crystal	space group	method	permittivity at 633 nm (ε1)	permittivity at 633 nm (ε2)
YPd2	P6/mmm, hexagonal	r2SCAN	8.5	23
CaIrZn3	P4/nmm, tetragonal	r2SCAN	-5.5	25
NbNiRuIr	Pmmm, orthorhombic	r2SCAN	12	48
Ti6Si2S	P-62m, hexagonal	r2SCAN	-6.3	19
Y4HfAs5	I4/m	r2SCAN	11	9.0
SrLaGa3	Cmcm, orthorhombic	r2SCAN	3.9	19
LaAg2Al	P6_3/mmc, hexagonal	r2SCAN	-3.1	15
MnIrCuGa	F-43m, cubic	r2SCAN	0.32	20
Mn2Co2NiPtAl2	P-4m2, tetragonal	r2SCAN	12	17
LaNiRhGa2	P4/nmm	r2SCAN	-1.6	20
Sc4SnSiC2	P-6m2, hexagonal	r2SCAN	-1.0	19
ThCo2Ge2	I4/mmm	r2SCAN	7.9	13